Calculated properties

Q: What does r2SCAN+rVV10 give for Mo5K2O15 [#12]?
A: The total moment μ_tot is 0.00 μB per formula unit.

Q: What does r2SCAN meta-GGA give for Li2MgSiS4 [Pc]?
A: The total moment μ_tot is 0.00 μB per formula unit.

Q: What does r2SCAN meta-GGA give for MnCo2Pt [I4/mmm]?
A: The total moment μ_tot is 8.17 μB per formula unit.

Task: estimate the r2SCAN meta-GGA result for Al10Fe2Hf [#63].
Answer: total moment μ_tot 0.00 μB per formula unit

Task: estimate the r2SCAN meta-GGA result for InTi2ZrB [#123].
Answer: total moment μ_tot 0.00 μB per formula unit

Task: estimate the AM05 result for Pt3Co3FeMn [#47] (remark: another spin order may be lower).
Answer: total moment μ_tot 9.21 μB per formula unit

Q: What does r2SCAN meta-GGA give for Ir3Mg2Ge [#123]?
A: The total moment μ_tot is 0.00 μB per formula unit.

Q: What does HSE06 hybrid DFT give for Zn4RbAsP2 [#123]?
A: The total moment μ_tot is 0.00 μB per formula unit.

Task: estimate the r2SCAN meta-GGA result for Ti5Ge3 [P63/mcm].
Answer: total moment μ_tot 0.00 μB per formula unit

Q: What does r2SCAN meta-GGA give for Fe4Co3 [R-3m]?
A: The total moment μ_tot is 16.74 μB per formula unit.

Task: estimate the AM05 result for Ni2Ti4O [#227].
Answer: total moment μ_tot 0.00 μB per formula unit

Q: What does r2SCAN0 give for CoLaGe3 [#107]?
A: The total moment μ_tot is 0.56 μB per formula unit.

Task: estimate the HSE06 hybrid DFT result for Fe2GeO5 [#10].
Answer: total moment μ_tot 0.00 μB per formula unit

Q: What does HSE06 hybrid DFT give for EuMg6In2 [P4/mmm] (remark: another spin order may be lower)?
A: The total moment μ_tot is 7.07 μB per formula unit.

Q: What does r2SCAN meta-GGA give for VNbTa2 [#123]?
A: The total moment μ_tot is 0.00 μB per formula unit.

Task: estimate the r2SCAN meta-GGA result for AuCrTe4 [P2/m].
Answer: total moment μ_tot 0.00 μB per formula unit